Computed values

r²SCAN run on FeCoO2 (space group R-3m) (remark: another spin order may be lower) finished: net magnetic moment = 7.0 μB per formula unit
r²SCAN+rVV10 run on orthorhombic beryllium silicon nitride (space group Pna21) finished: net magnetic moment = 0.00 μB per formula unit
r²SCANh run on Bi2Ga4O9 (space group Pbam) finished: net magnetic moment = 0.00 μB per formula unit
r²SCAN run on Ta2Ir5Si (space group I4/mmm) finished: net magnetic moment = 0.00 μB per formula unit
r²SCAN run on Hf2Ti2Nb2CdB10O2 (space group P-6m2) finished: net magnetic moment = 0.00 μB per formula unit
r²SCAN+rVV10 run on IrSbTe4 (space group P63/mmc) finished: net magnetic moment = 0.00 μB per formula unit
r²SCAN+U run on CuTaO3 (space group R-3c) finished: net magnetic moment = 0.00 μB per formula unit
r²SCAN run on VZrCN (space group P3m1) (remark: another spin order may be lower) finished: net magnetic moment = 1.05 μB per formula unit